Crystal & Symmetry & Case & Functional & Density of states within about 0.4 eV of the Fermi level [states/eV per atom] \\
\hline
HgGeBiSb & I2$_{1}$2$_{1}$2$_{1}$, No. 24 & 1 + 1 superlattice & OFR2 & 0.174 \\
LaRuSi$_{2}$ & P2$_{1}$/m, No. 11 & Pd$_{Ru}$, 1 in 8 & PBEsol & 0.415 \\